Computed values

When hexagonal MoCo3 (P-6m2) is calculated with rVV10, the electronic density of states near the Fermi level (within about 0.2 eV) is 1.140 states/eV per atom, the ⟨v_F⟩ is 2.881 10⁵ m/s, the electron spin polarization in an energy window around E_F is -33.24 %, the maximum spin magnetic moment on a single atom is 1.696 μ_B, the magnetocrystalline anisotropy K per atom (K > 0 for an easy axis) is 0.102 meV atom⁻¹ and the MCA energy density (+ easy axis, − easy plane) is 1.314 MJ/m³.
We ran optB88-vdW on tetragonal Rh2AuAl (P4/mmm) and found that its electronic density of states near the Fermi level (within about 0.2 eV) is 0.949 states/eV per atom and its ⟨v_F⟩ is 2.994 10⁵ m/s.
When orthorhombic Cr2Ni2AgAu3 (Fmmm) is calculated with r²SCAN, the electronic density of states near the Fermi level (within about 0.2 eV) is 0.688 states/eV per atom, the electron spin polarization in an energy window around E_F is 50.81 %, the Voigt–Reuss–Hill shear modulus is 45.74 GPa, the polycrystalline Young's modulus (Hill) is 124.1 GPa, the maximum spin magnetic moment on a single atom is 3.736 μ_B and the ν (Hill average) is 0.357.
When cubic TaCo2 (Fd-3m) (same cell size and shape as PuCo2) is calculated with LDA, the electronic density of states near the Fermi level (within about 0.2 eV) is 1.603 states/eV per atom, the electron spin polarization in an energy window around E_F is -21.84 % and the maximum spin magnetic moment on a single atom is 0.386 μ_B.
When a (11-20)-oriented slab of Mg2LaZn2Sn2 (~9 Å thick, indexed on the ordered crystal's axes, outermost Mg replaced by Li) is calculated with PBEsol, the electronic density of states near the Fermi level (within about 0.2 eV) is 0.321 states/eV per atom.
We ran SCAN on rhombohedral WTi2Si2C5 (R3m) (at p = 10 GPa) and found that its electronic density of states near the Fermi level (within about 0.2 eV) is 0.317 states/eV per atom.
We ran r²SCAN on infinite-layer LaNiO2 (biaxial ε_∥ = -1.6%, (001) plane) and found that its electronic density of states near the Fermi level (within about 0.2 eV) is 0.128 states/eV per atom, its electron spin polarization in an energy window around E_F is 55.26 % and its maximum spin magnetic moment on a single atom is 0.892 μ_B.
We ran mTASK on tetragonal Hf7Si (I4/mmm) and found that its electronic density of states near the Fermi level (within about 0.2 eV) is 0.858 states/eV per atom.
When cubic Pb3SnO (Pm-3m) (same cell size and shape as Ca3SnO) is calculated with PBEsol, the electronic density of states near the Fermi level (within about 0.2 eV) is 0.214 states/eV per atom.
When Pd2Al (I4/mmm) is calculated with r²SCAN, the electronic density of states near the Fermi level (within about 0.2 eV) is 0.305 states/eV per atom, the intraband plasma frequency ω_p (isotropic average) is 6.990 eV, the free-carrier plasma energy in the ab plane is 6.836 eV, the Drude plasma energy ħω_p along the c axis is 7.289 eV, the mean ρ_0 × λ over crystal directions is 9.874 10⁻¹⁶ Ω m² and the bulk resistivity × MFP, basal plane is 9.917 10⁻¹⁶ Ω m².
When tetragonal Ti3Pd5 (P4/mmm) (biaxial ε_∥ = +1.6%, (110) plane) is calculated with BEEF-vdW, the electronic density of states near the Fermi level (within about 0.2 eV) is 0.859 states/eV per atom, the strain energy is 6.408 meV atom⁻¹ and the average of the two in-plane principal stresses (tension taken as positive) is 4.020 GPa.
When cubic Laves phase PuNi2 is calculated with PBEsol+SOC, the electronic density of states near the Fermi level (within about 0.2 eV) is 2.029 states/eV per atom, the maximum spin magnetic moment on a single atom is 4.352 μ_B and the largest magnitude of the atomic orbital moment μ_L is 2.267 μ_B.
When tetragonal LaIrPdSb2 (P4/nmm) is calculated with vdW-DF3-opt1, the electronic density of states near the Fermi level (within about 0.2 eV) is 0.407 states/eV per atom.
We ran SOGGA on rhombohedral In4AlPSb4 (R3m) and found that its electronic density of states near the Fermi level (within about 0.2 eV) is 0.040 states/eV per atom.
We ran PBEsol on tetragonal HfNb2N (P4/nmm) (biaxial ε_∥ = +3%, (001) plane) (remark: doubtful: the average over energy may be far from the value at the Fermi level itself, and can even change the other way) and found that its electronic density of states near the Fermi level (within about 0.2 eV) is 0.662 states/eV per atom.
When monoclinic PtTa2Te6 (C2/m) (at p = 0.5 GPa) is calculated with rev-vdW-DF2, the electronic density of states near the Fermi level (within about 0.2 eV) is 0.422 states/eV per atom.
We ran HISS on MgCoGa (I4mm) (on the lattice of MgRuGa) and found that its electronic density of states near the Fermi level (within about 0.2 eV) is 0.233 states/eV per atom, its electron spin polarization in an energy window around E_F is -47.52 % and its maximum spin magnetic moment on a single atom is 1.845 μ_B.
We ran LDA on trigonal Ag3Sn4 (P-3m1) (remark: doubtful: the average over energy may be far from the value at the Fermi level itself, and can even change the other way) and found that its electronic density of states near the Fermi level (within about 0.2 eV) is 0.410 states/eV per atom.
When tetragonal Sr2Pt3Sb4 (P-4m2) is calculated with PBEsol, the electronic density of states near the Fermi level (within about 0.2 eV) is 0.412 states/eV per atom.
When monoclinic Hf2TaS2Se4 (Cm) is calculated with rev-vdW-DF2, the electronic density of states near the Fermi level (within about 0.2 eV) is 0.312 states/eV per atom.
When cubic NbW2Mo (Fm-3m) is calculated with WC, the electronic density of states near the Fermi level (within about 0.2 eV) is 0.444 states/eV per atom and the ⟨v_F⟩ is 7.783 10⁵ m/s.
When monoclinic Co3GaAl2In (C2/m) (biaxial ε_∥ = -4.5%, (001) plane) is calculated with LDA, the electronic density of states near the Fermi level (within about 0.2 eV) is 0.659 states/eV per atom, the electron spin polarization in an energy window around E_F is -3.88 % and the maximum spin magnetic moment on a single atom is 0.115 μ_B.
We ran r²SCAN on Ge4C (C2/m) and found that its electronic density of states near the Fermi level (within about 0.2 eV) is 0.046 states/eV per atom, its Voigt–Reuss–Hill shear modulus is 73.90 GPa, its polycrystalline Young's modulus (Hill) is 176.4 GPa, its ν (Hill average) is 0.193, its Vickers hardness H_V from an empirical formula is 11.16 GPa and its longitudinal sound speed in the polycrystalline material is 5.903 km s⁻¹.
When tetragonal ScTa2Sn4 (I4/mmm) is calculated with HISS+SOC, the electronic density of states near the Fermi level (within about 0.2 eV) is 0.601 states/eV per atom.